First-principles data

## BaSrNbSiO6 (F-43m), (111) surface
GGA-PBEsol results
surface energy: 0.52 J/m²

## CrCo5 (P-62m)
PBEsol+SOC results
remark: doubtful
magnetic moment: 0.59 μB per atom

## Rh<sub>5</sub>Ta<sub>3</sub> (Cmmm)
r²SCAN results
formation energy: -0.57 eV per atom

## Sb(SO4)2 (P-3m1)
r²SCAN+rVV10 results
density: 3.60 g/cm³

## dicalcium aluminate (Ca<sub>2</sub>Al<sub>2</sub>O<sub>5</sub>) (Fmmm), electrons
r²SCAN + SOC results
highest power factor over relaxation time (300 K): 2.8 ×10¹⁰ W/(m K² s)
highest power factor over relaxation time (600 K): 7.8 ×10¹⁰ W/(m K² s)
highest power factor over relaxation time (900 K): 14 ×10¹⁰ W/(m K² s)

## interface between largely disordered Pt<sub>3</sub>Zr and a-HfSiO<sub>4</sub>, interfacial oxygen 7 nm⁻²
r²SCAN results
remark: a learned potential made the glass
work function of the parted electrode: 5.110 eV

## Al<sub>2</sub>NNb<sub>3</sub> (P4<sub>1</sub>32)
r²SCAN results
states at the Fermi level: 0.33 per eV per atom

## iridium trifluoride (IrF<sub>3</sub>) (R-3c), holes
r²SCAN + SOC results
remark: The undoped crystal's own electrons and holes change the coefficient by 10 μV/K or more up to 10¹⁸ per cm³ at 900 K, and the second set's often at heavier doping and lower temperature too. Those values hang on the gap, and on giving electrons and holes the same relaxation time. r2SCAN usually makes a gap too narrow. HSE06 gives these bands a gap of 3.11 eV
Seebeck coefficient at 600 K (doping 1e+18 per cm³): 795 μV/K
Seebeck coefficient at 600 K (doping 1e+19 per cm³): 597 μV/K
Seebeck coefficient at 600 K (doping 1e+20 per cm³): 400 μV/K
Seebeck coefficient at 600 K (doping 1e+21 per cm³): 214 μV/K

## Ba4InP4 (P42/nmc)
r²SCAN+rVV10 results
mean Bader charge (Ba): 1.34 e
mean Bader charge (In): 0.67 e
mean Bader charge (P): -1.51 e

## Al<sub>3</sub>Ga<sub>4</sub>InLa<sub>2</sub> (P-4m2)
r²SCAN results
wavelength (dip in reflectance): 520 nm
reflectance (dip in reflectance): 61 %

## CeAmPo6 (Amm2)
r²SCAN+rVV10 results
volume: 34.3 Å³ per atom

## olivine-type Ca<sub>2</sub>Se<sub>4</sub>Si, Si interstitial
r²SCAN+rVV10 with HSE06 band edges results
unpaired electrons (charge +4): 0.00
unpaired electrons (charge +2): 0.00
unpaired electrons (charge 0): 0.00
unpaired electrons (charge -1): 1
unpaired electrons (charge -2): 0.00

## GeIrTe (P2<sub>1</sub>/c), for T = 300 K
r²SCAN results
frequency below which heat is carried in 100 nm grains (50%): 83 cm-1
frequency below which heat is carried in 100 nm grains (90%): 144 cm-1

## M-type terbium tantalate, Ta antisite on the Tb site
r²SCAN with HSE06 band edges results
remark: further charges may be stable; 4f levels left out
transition level above valence band (+2/+1): 3.95 eV
transition level below conduction band (+2/+1): 1.76 eV
transition level above valence band (+1/0): 4.85 eV
transition level below conduction band (+1/0): 0.85 eV
transition level above valence band (0/-1): 5.18 eV

## F<sub>12</sub>FeTa<sub>2</sub> (P-1)
r²SCAN+U+rVV10 and HSE06 results
electronic permittivity: 2.25
ionic permittivity: 3.35
refractive index: 1.50
birefringence: 0.008
reflectance below the gap: 0.040
electronic polarisability: 14.1 Å³ per formula unit

## Cu2ZnGaSi2P3S3 (P31)
r²SCAN results
volume: 18.4 Å³ per atom